First-principles data

- GeSe(001) (Pnma)/Y3TaO7(100) (C222_1): r²SCAN+rVV10 W_sep 1.11 J/m^2, shortest distance across the interface 1.87 Å, interface dipole potential step ΔV 2.62 eV
- cesium lithium antimonide (Cs2LiSb) in Cmcm, (010) facet, thickness t = 8.7 Å: HISS calculated VBM–CBM gap 0.74 eV
- LiNbPtZn in F-43m: DFT (PBEsol) (remark: without LO-TO splitting) highest Γ-point phonon frequency 417 cm-1
- Hf2TiAg in P4/mmm: DFT (r2SCAN) PDOS(EF) of hafnium 5d orbitals per eV per atom of Hf 0.94, PDOS(EF) of titanium 3d orbitals per eV per atom of Ti 0.67, PDOS(EF) of silver 4d orbitals per eV per atom of Ag 0.039
- orthorhombic Sb2O3 in Pccn, nickel at an interstitial site (Ni_i): r²SCAN, against HSE06's band edges donor energy level below the bottom of the conduction band 1.00 eV, depth of the deepest CTL from the closest band edge 1.17 eV
- Ag-In-Ga compound AgIn2Ga2 in P4/mbm: DFT (r2SCAN) Vzz at the Ag nucleus 6.12 ×10²¹ V/m², Ag-site field-gradient asymmetry parameter 0.00, Vzz at the In nucleus 6.22 ×10²¹ V/m², In-site field-gradient asymmetry parameter 0.58, magnitude of CQ(In) 116 MHz, frequency of the uppermost In NQR line 18.8 MHz
- lanthanum bismuth telluride (LaBi3Te6) in P2_1/m, tellurium-on-bismuth antisite (TeBi), 2e site at (0.96, 0.25, 0.7), most favorable growth conditions for the defect: r²SCAN+rVV10 with HSE06 band edges formation energy at the VBM for charge state +1 1.08 eV, formation energy at the VBM for charge state 0 1.67 eV, formation energy at the VBM for charge state -1 2.28 eV
- Ti3GeN in Cmcm: DFT (r2SCAN) r2SCAN square-wire resistivity ρ (w = 8 nm, T = 300 K, any SOC correction included) 22.9 μΩ·cm, Drude relaxation time at 300 K (r2SCAN, with any spin-orbit correction) 15.1 fs, r2SCAN Ziman electron-phonon resistivity at 77 K, SOC-corrected where applicable 2.59 μΩ·cm, plasma frequency (r2SCAN, with any SOC correction) 3.26 eV, relative increase in electron-phonon resistivity with temperature at 300 K in r²SCAN (spin-orbit correction included, if any) 0.415 % per K, electrical resistivity anisotropy ratio (max/min) 4.24
- magnesium copper phosphide (MgCuP) in P-62m: DFT (r2SCAN) bulk-to-shear modulus ratio 1.89, longitudinal speed of sound 6.21 km/s, transverse wave speed cT 3.46 km/s, average acoustic velocity 3.85 km/s, Debye temperature 469 K, glass limit of κ_lat 1.2 W/mK
- Rb2Te2 in P-62m, (11-20) surface: r²SCAN+D3 surface energy γ 0.24 J/m^2
- Cu-Ga compound CuGa4 in P3_121: DFT (PBEsol) cell volume per atom 16.4 Å3/atom
- Cs2PoI6 in I4/m, +4.5% biaxial strain in the (001) plane: hybrid DFT (HSE06) calculated VBM–CBM gap 2.02 eV